Calculations on MgGaAlTe4 (I-4) (at 300 K) with r2SCAN+rVV10 yield a median free path of the heat carriers of 72 nm, a median speed of heat-carrying phonons of 1.7 km/s and a median relaxation time of heat-carrying phonons of 39 ps.
With DFT (r2SCAN), we obtain for Zr6RuGe2 (P-62m) a n(Zr 4d) per atom summed over filled states of 3.0, an occupied Zr 4d band center relative to the Fermi level of -1.70 eV, a n(Ru 4d) per atom summed over filled states of 7.3, an occupied Ru 4d band center relative to the Fermi level of -2.78 eV, a n(Ge 4s) per atom summed over filled states of 1.4 and an occupied Ge 4s band center relative to the Fermi level of -8.75 eV.
Calculations on Sr7La (Fm-3m) with DFT (r2SCAN) yield a La local moment of 1.16 μ_B.
Calculations on perovskite CaNbO3 with DFT (r2SCAN) yield a T_lum (film thickness 10 nm) of 96 %, a hyperbolic window width of 0.00 eV and a ⟨ε2^inter⟩ (800–2500 nm) of 1.9.
With DFT (r2SCAN), we obtain for MgZrZn4 (P6/mmm) an imaginary dielectric function ε2 (interband only) at 3 eV of 17 and an imaginary dielectric function ε2 (interband only) at 5 eV of 12.
With DFT (r2SCAN), we obtain for Sc3TiTa3N8 (R-3m) a Sc 3d PDOS at EF (states/eV/Sc atom) of 0.21, a Ti 3d PDOS at EF (states/eV/Ti atom) of 0.51, a Ta 5d PDOS at EF (states/eV/Ta atom) of 0.50 and a N 2p PDOS at EF (states/eV/N atom) of 0.094.
Calculations on Bi2ScO6 (P321) with DFT (r2SCAN) yield a hyperbolic window width of 0.08 eV and a ⟨ε2^inter⟩ (800–2500 nm) of 1.2.
Calculations on Na2CaPuF8 (I-4m2) with hybrid DFT (HSE06) yield a theoretical energy gap of 3.91 eV.
With DFT (r2SCAN), we obtain for an Ag substitutional on Al (site 1 of 2) in D022 VAl3 (1 in 27) a DOS within ~0.4 eV of EF of 0.367 states/eV per atom.
With hybrid DFT (HSE06), we obtain for Ca2CuN2 (I4/mmm) a theoretical bandgap Eg for a single spin orientation of 2.46 eV.
Calculations on Sn(100) on TiO2(001) (brookite structure) with r2SCAN+rVV10 (remark: this method failed a lab check: a work of adhesion's change between two substrates) yield a work of interfacial separation per unit area of 0.48 J/m^2, a W_adh (upper limit 2 × metal surface energy) of 0.48 J/m^2 and a contact angle θ of 101 °.
Calculations on HfFe4Ag (F-43m) with hybrid DFT (HSE06) yield an enthalpy of formation of 0.03 eV atom⁻¹.
Calculations on Ir5Au (Cmmm) with DFT (PBEsol) yield a DOS within ~0.2 eV of EF of 1.265 states/eV per atom.
With hybrid DFT (HSE06), we obtain for F vacancy in rutile MgF2 (P42/mnm) a zero-phonon energy for hole capture at a centre of charge 0 of 7.05 eV, a Franck-Condon shift dFC for capture of a hole by a center of charge 0 of 2.17 eV, an average phonon energy ⟨ħω⟩ for hole trapping at a defect of charge 0 of 52 meV, a HR factor S, lower limit (h⁺ capture, charge state 0) of 41.8, a classical hole capture barrier from the configuration coordinate diagram (initial charge 0) of 2.75 eV and a luminescence peak if a centre of charge 0 captures a hole radiatively of 4.88 eV.
With r2SCAN+rVV10, we obtain for the (100) surface of Al7As3P2S3 (Pmc21) a specific surface energy of 0.81 J/m^2.
With HSE06 + spin-orbit coupling, we obtain for Al0.1875Ga0.8125As0.3125Sb0.6875/InAs on InAs(001) an Ec(InAs) - Ec(Al0.1875Ga0.8125As0.3125Sb0.6875) of -0.754 eV, an Ev(Al0.1875Ga0.8125As0.3125Sb0.6875) - Ev(InAs) of 0.434 eV, a theoretical band gap Eg of Al0.1875Ga0.8125As0.3125Sb0.6875 of 0.620 eV and a theoretical band gap Eg of InAs of 0.300 eV.
Calculations on the (010) surface plane of MnFeO(BO3) (Pnma) (MnFeO(BO3) termination above MnFeO(BO3), from the bulk band edges) with hybrid DFT (HSE06) yield a surface IP of 4.91 eV.
With DFT (r2SCAN), we obtain for Ga4CO4 (Cmc21) (at 600 K) a size of cubic forces relative to harmonic forces in per cent for classical thermal motion of 22, a four-phonon percentage of the total scattering rate of heat-carrying phonons of 12 and a Wigner coherence term as a percentage of total κL of 4.
Calculations on TlGeF3 (P1) with r2SCAN+rVV10 yield an enthalpy of formation of -2.13 eV atom⁻¹.
With DFT (r2SCAN), we obtain for MnAu4Bi (P4/mmm) an average volume per atom of 19.3 Å³ per atom.
With r2SCAN+rVV10, we obtain for MgMnGa4Se8 (C2) (at 300 K) a lattice thermal conductivity along the a axis of 5.2 W m-1 K-1, a b-axis lattice thermal conductivity of 7.7 W m-1 K-1 and a κL along c of 4.9 W m-1 K-1.
With r2SCAN+rVV10, we obtain for Ba2ZrS4 (I4/mmm) an E(VB) − E(VB−1) of 0.12 eV.
With DFT (r2SCAN), we obtain for CeS2 (Pnma) (at 300 K) a cutoff frequency for 50% of the phonon heat transport of 51 cm-1 and a cutoff frequency for 90% of the phonon heat transport of 125 cm-1.
Calculations on La6CoPd2 (P21/c) with DFT (r2SCAN) (remark: metallic, and in good metals electrons carry most of the heat) yield a bulk-to-shear modulus ratio of 2.93, a longitudinal wave speed cL of 2.70 km/s, a transverse speed of sound of 1.31 km/s, an average sound velocity of 1.47 km/s, a Debye temp. of 140 K and a minimum phonon thermal conductivity of 0.30 W m-1 K-1.